Calculated properties

Tc2MnZnO6 [R3]
functional: r2SCAN
net moment: 5.0 μB/formula unit

Sc2Zn2O5 [P6_3/mmc]
functional: r2SCAN
magnetic moment per formula unit: 0.00 μB

TlAsF6 [R-3m]
functional: PBE
total magnetic moment: 0.00 μB per formula unit

potassium metaantimonate [R-3]
functional: r2SCANh
total spin moment per formula unit: 0.00 μB

lanthanum(III) selenide [Pnma]
functional: HSE06+D3
magnetic moment: 0.00 μB per formula unit

CdSc2N [P6_3/mmc]
functional: r2SCAN
total spin moment per formula unit: 0.00 μB

iron(II) tantalate [C2/m]
functional: LDA
remark: another spin order may be lower
total spin moment: 4.00 μB/formula unit

Cr2CuO3 [C2/m]
functional: PBE+U
remark: another spin order may be lower
net moment per formula unit: 1.00 μB

Cu8Ba3TlTe2Se6 [P4/mmm]
functional: r2SCAN
magnetic moment: 0.00 μB per formula unit

In2CdPo4 [I-4]
functional: r2SCAN+rVV10
net moment: 0.00 μB per formula unit

Sn2InFe3 [P6/mmm]
functional: TASK
remark: not the ground state
net magnetic moment per formula unit: 6.94 μB

L12 Rh3Ta
functional: LDA
magnetic moment per formula unit: 0.00 μB

Cs4Ge2ICl7 [Cm]
functional: r2SCAN+rVV10
magnetic moment per formula unit: 0.00 μB

In16Ti47Sb [Cm]
functional: r2SCAN
remark: the magnetic order is undecided
magnetic moment: 2.23 μB per formula unit

Ti2PuLi3Se6 [C2/m]
functional: r2SCAN
magnetic moment: 7.00 μB per formula unit

Cr4SeTe3 [P4mm]
functional: LAK
remark: not the ground state
magnetic moment per formula unit: 1.14 μB

InVCSn [P3m1]
functional: revPBE
remark: another spin order may be lower
total spin moment: 1.12 μB per formula unit

Au3Co [Pm-3m]
functional: r2SCAN
remark: not the ground state; doubtful
magnetic moment: 2.03 μB/formula unit

Pd2CuF6 [P4_2/mnm]
functional: r2SCAN
net magnetic moment per formula unit: 0.00 μB

Ru4VZr3 [P4/mmm]
functional: r2SCAN
magnetic moment per formula unit: 0.00 μB

Al2Ti3 [C2/m]
functional: N12
net magnetic moment per formula unit: 0.00 μB

BeTi2Si2 [Immm]
functional: PBE
magnetic moment: 0.00 μB per formula unit

MnZr2 [P-3m1]
functional: r2SCAN
net magnetic moment per formula unit: 0.00 μB

La4O5Te [I-4m2]
functional: r2SCAN
total magnetic moment per formula unit: 0.00 μB

PtMn3O [P-4m2]
functional: PBEsol
magnetic moment: 0.00 μB/formula unit

Zr2SeS2 [Fddd]
functional: r2SCAN
total magnetic moment: 0.00 μB/formula unit

RuCr2O6 [Cmmm]
functional: PBE
net magnetic moment: 2.48 μB/formula unit

Fe5WSi [Amm2]
functional: r2SCAN
net magnetic moment: 10.8 μB per formula unit

VZrHf2S8 [P-3m1]
functional: PBE+D3(BJ)
remark: another spin order may be lower
net moment: 1.02 μB per formula unit

Mn2Ga2Ca4O11 [P4/mmm]
functional: HSEsol
remark: not the ground state
net moment per formula unit: 6.00 μB

Sn4Ag3Au2Co3 [P2/m]
functional: PBE
remark: another spin order may be lower
net magnetic moment: 2.51 μB/formula unit

WBa2O3F4 [Cc]
functional: r2SCAN
magnetic moment: 0.00 μB/formula unit